1. LaCuRhGe2 in I-4m2: GGA-PBEsol conventional cell volume (10 atoms) 180.5 Å³
2. Mn2HfP2 in I4/mmm, tetragonal: SevenNet-0 (machine-learned potential) conventional cell volume 130.8 Å³, number of atoms in the cell 10, volume per atom 13.08 Å³
3. Li2AgBi in Fm-3m: r²SCAN conventional cell volume 300.1 Å³, number of atoms in the cell 16
4. Sr4Te3 in R-3m, rhombohedral: r²SCAN conventional cell volume (hexagonal axes, Z = 3) 870.5 Å³